Simulation summary

When Ag7InO4 (R-3m) is calculated with DFT-r2SCAN, the unit cell volume (hexagonal axes, Z = 3) is 656.0 Å³ and the volume per atom is 18.22 Å³.
We ran PET-OMAD-S (machine-learned potential) on In5GaP6 (P31m) and found that its unit-cell volume (12 atoms) is 293.5 Å³.
We ran DFT-HSE06 on CsKS (P63/mmc) and found that its unit-cell volume is 211.6 Å³ and its number of formula units Z is 2.
When InGa6Sb4As3 (R3m) is calculated with DFT-PBEsol, the cell volume V (hexagonal axes, 42 atoms) is 1127 Å³ and the volume per atom is 26.83 Å³.
When HfGeSi2O8 (P3m1) is calculated with PET-OMAD-S (machine-learned potential), the unit cell volume (12 atoms) is 247.9 Å³.
We ran SCAN on Al2AsSb (P-4m2) and found that its unit-cell volume is 103.9 Å³ and its number of formula units Z is 1.
We ran HSEsol on Mo4Ru3 (I4/mmm) and found that its cell volume (14 atoms) is 203.4 Å³ and its volume per atom is 14.53 Å³.
When Fe2Mn3O2F8 (Pnnm) is calculated with r2SCAN+U, the unit cell volume is 365.4 Å³ and the number of atoms in the cell is 30.
When LaPdAgGa2 (I-4m2) is calculated with SevenNet-l3i5 (machine-learned potential), the unit cell volume is 207.2 Å³ and the number of atoms in the cell is 10.
We ran PET-OMat-S (machine-learned potential) on Ga4PN3 (P-43m) and found that its unit-cell volume is 110.7 Å³, its number of atoms in the cell is 8 and its volume per atom is 13.83 Å³.
When H2AsPZrO6 (P3m1) is calculated with DFT (LDA), the cell volume is 136.4 Å³, the number of formula units Z is 1 and the volume per atom is 12.40 Å³.
We ran DFT-PBE on BiInO3 (Pnma) and found that its unit cell volume (Z = 4) is 283.0 Å³.
When Cr4Al (I4/m) is calculated with DFT-PBEsol, the unit cell volume is 116.6 Å³ and the number of atoms in the cell is 10.
We ran r2SCAN+D3(BJ) on AsPO2F2 (P1) and found that its cell volume is 91.81 Å³ and its number of atoms in the cell is 6.
We ran SCAN on PtRu (P4/mmm) and found that its cell volume (2 atoms) is 27.93 Å³.
When InHf4PC2 (P-6m2) is calculated with DFT-HSE06, the volume of the unit cell is 131.4 Å³ and the number of atoms in the cell is 8.
When Al2IrLi (Fm-3m) is calculated with PET-OMat-S (machine-learned potential), the volume of the unit cell is 220.0 Å³ and the number of atoms in the cell is 16.
When RuCu4Al5 (C2/m) is calculated with DFT-PBEsol, the unit cell volume is 277.8 Å³, the number of formula units Z is 2 and the volume per atom is 13.89 Å³.
When Ti2GeSiO8 (I-4) is calculated with MACE-MPA-0 (machine-learned potential), the cell volume is 226.0 Å³, the number of formula units Z is 2 and the volume per atom is 9.415 Å³.
We ran r2SCAN+U on Fe2O3 (Ia-3) and found that its unit-cell volume is 836.0 Å³ and its number of formula units Z is 16.
We ran DFT-r2SCAN on LiCdF3 (R3c) and found that its volume of the unit cell (hexagonal axes) is 345.0 Å³ and its number of atoms in the cell is 30.
When Sr3AlN3 (C2/m) is calculated with r2SCAN+rVV10, the cell volume V (28 atoms) is 468.4 Å³.
When NaCl-type potassium bromide is calculated with HSEsol, the cell volume V (Z = 4) is 281.0 Å³.
We ran SevenNet-0 (machine-learned potential) on PtRhNiAl3 (P3m1) and found that its unit cell volume is 81.28 Å³, its number of atoms in the cell is 6 and its volume per atom is 13.55 Å³.
When NiRuNbMg (F-43m) is calculated with DFT-r2SCAN, the volume of the unit cell (16 atoms) is 233.5 Å³ and the volume per atom is 14.60 Å³.
When AlPt5Cr2 (Cmmm) is calculated with DFT-PBE, the volume of the unit cell (16 atoms) is 239.2 Å³ and the volume per atom is 14.95 Å³.
We ran MACE-MPA-0 (machine-learned potential) on CuAuLaCa (F-43m) and found that its cell volume V (Z = 4) is 398.6 Å³ and its volume per atom is 24.91 Å³.
We ran DFT-r2SCAN on gadolinium ditelluride (Cmcm) and found that its unit cell volume is 379.8 Å³, its number of atoms in the cell is 12 and its volume per atom is 31.65 Å³.
When ordered Sb2Se1.5Te1.5 (Pm) is calculated with SevenNet-0+D3(BJ) (machine-learned potential), the cell volume (10 atoms) is 287.4 Å³.
When Ni3Mn2MgSi3 (Pnma) is calculated with DFT-r2SCAN, the cell volume V (36 atoms) is 460.4 Å³.
When YbHg (Pm-3m) is calculated with DFT-r2SCAN, the unit cell volume (Z = 1) is 50.74 Å³.
We ran r2SCAN+rVV10 on bismuth selenide (P21/m) and found that its unit cell volume is 305.7 Å³, its number of formula units Z is 2 and its volume per atom is 30.57 Å³.